DFT results

- orthorhombic CuSe4TlY2 in #63: r²SCAN+rVV10 conventional cell volume (Z = 4) 809.3 Å³